Calculated properties

* Ir3Si4(100)/Cu(100) interface, fit 3: r2SCAN+rVV10 work of separation 3.12 J/m², shortest distance across 2.16 Å, contact potential -0.00487 eV
* hexagonal BN(0001)/RbLaO2(0001) interface: r2SCAN+rVV10 work of separation 0.188 J/m², shortest distance across 3.35 Å, interface dipole -0.0246 eV
* AlP(110)/AlInP2(112) [zincblende (110)] interface: r2SCAN+rVV10 work of separation 2.12 J/m², shortest distance across 2.37 Å, interface dipole 0.101 eV
* CaTe(100)/CaCd2Sb2(10-11) interface: r2SCAN+rVV10 work of separation 0.55 J/m², shortest distance across 2.92 Å, interface dipole -0.40 eV
* SrSe(100)/PtS(101) interface: r2SCAN+rVV10 work of separation 0.740 J/m², shortest distance across 2.52 Å, interface dipole -1.88 eV
* I222 Ag2BaSnS4(001) on C2/c BiVO4(11-1): r2SCAN+rVV10 work of separation 0.372 J/m², shortest distance across 2.46 Å, interface dipole 0.558 eV
* Fm-3m HfN(100) on Im-3m Ir3Ge7(100): r2SCAN+rVV10 work of separation 2.74 J/m², shortest distance across 2.62 Å, contact potential -1.92 eV
* Pt(100)/TiAlN2(001) [rock salt (100)] interface: r2SCAN+rVV10 work of separation 4.63 J/m², shortest distance across 2.41 Å, contact potential 3.27 eV
* P-3m1 Ta2C(10-10) on C2/c Bi2Ti4O11(100): r2SCAN+rVV10 (remark: this method failed a lab check: work of separation) work of separation 3.41 J/m²
* In(101)–CaO(001) (rock salt type) interface: r2SCAN+rVV10 (remark: this method failed a lab check: a work of adhesion's change between two substrates) work of separation 0.64 J/m², work of adhesion (at most twice the metal's surface energy) 0.64 J/m², contact angle 76 degrees
* P6/mmm TaB2(0001) on R-3m Sr3V2O8(0001): r2SCAN+rVV10 (remark: this method failed a lab check: work of separation) work of separation 0.972 J/m²
* In(101)–BaWO4(001) (scheelite type) interface: r2SCAN+rVV10 (remark: this method failed a lab check: a work of adhesion's change between two substrates) work of separation 0.370 J/m², work of adhesion (at most twice the metal's surface energy) 0.368 J/m², contact angle 107 degrees
* Cd(10-11)/AlSb(110) interface: r2SCAN+rVV10 (remark: this method failed a lab check: work of separation) work of separation 1.01 J/m²
* Pm-3m ScPd3(111) on P63/mmc Hf2S(0001): r2SCAN+rVV10 work of separation 4.14 J/m², shortest distance across 2.55 Å, contact potential -0.0577 eV
* ZrSe2(0001)/CeO2(111) interface: r2SCAN+rVV10 work of separation 0.431 J/m², shortest distance across 3.39 Å, interface dipole -0.393 eV
* FePt(100)/BAsO4(100) interface: r2SCAN+rVV10 (remark: this method failed a lab check: work of separation) work of separation 1.72 J/m²
* Pt2Si3(10-10)/CrB4(101) interface: r2SCAN+rVV10 work of separation 2.60 J/m², shortest distance across 2.09 Å, contact potential -0.39 eV
* Pb(111) on Ta2Si(112) (CuAl2 structure): r2SCAN+rVV10 work of separation 1.98 J/m², work of adhesion (at most twice the metal's surface energy) 0.93 J/m², contact angle 0 degrees, spacing 2.08 Å
* TeO2(110)/Ba2ZnAs2(110) interface: r2SCAN+rVV10 work of separation 1.40 J/m², shortest distance across 2.47 Å, interface dipole 1.46 eV
* NbBO4(100)/Ge(110) interface: r2SCAN+rVV10 work of separation 1.30 J/m², shortest distance across 1.88 Å, interface dipole 0.33 eV
* TiAl3(001)/AgAuF4(100) interface: r2SCAN+rVV10 (remark: this method failed a lab check: work of separation) work of separation 4.86 J/m²
* Fd-3m NdMg2(100) on Fm-3m KCl(100): r2SCAN+rVV10 (remark: this method failed a lab check: work of separation) work of separation 0.480 J/m²
* CdCl2(0001)/NaBiO3(0001) interface: r2SCAN+rVV10 work of separation 0.218 J/m², shortest distance across 2.81 Å, interface dipole 0.202 eV
* LaZn5(10-10)/CaAgAs(10-10) interface: r2SCAN+rVV10 (remark: this method failed a lab check: work of separation) work of separation 2.17 J/m²
* Bi(0001) on MgF2(110) (rutile structure): r2SCAN+rVV10 (remark: this method failed a lab check: a work of adhesion's change between two substrates) work of separation 0.26 J/m², work of adhesion (at most twice the metal's surface energy) 0.26 J/m², contact angle 99 degrees
* Si2CN4(100)/MgF2(100) interface: r2SCAN+rVV10 work of separation 1.28 J/m², shortest distance across 1.63 Å, interface dipole -0.231 eV
* I4/mmm Mn2Au(001) on Cmcm TiSi2(010): r2SCAN+rVV10 work of separation 2.90 J/m², shortest distance across 2.38 Å, contact potential -0.39 eV
* Cr(110)–HfO2(101) (tetragonal zirconia structure) interface: r2SCAN+rVV10 (remark: this method failed a lab check: a work of adhesion's change between two substrates) work of separation 2.03 J/m², work of adhesion (at most twice the metal's surface energy) 2.03 J/m², contact angle 111 degrees
* PdCoO2(01-12)/hexagonal GaN(0001)A interface: r2SCAN+rVV10 (remark: this method failed a lab check: work of separation) work of separation 1.99 J/m²
* P-3m1 La2O3(0001) on R-3 BiI3(0001): r2SCAN+rVV10 work of separation 0.27 J/m², shortest distance across 3.24 Å, interface dipole 0.04 eV
* Fm-3m KF(100) on P-31m SrSb2O6(10-12): r2SCAN+rVV10 work of separation 0.595 J/m², shortest distance across 2.15 Å, interface dipole -2.45 eV
* Sb2Se3(101)/KYS2(10-14) interface: r2SCAN+rVV10 work of separation 0.369 J/m², shortest distance across 2.79 Å, interface dipole 0.689 eV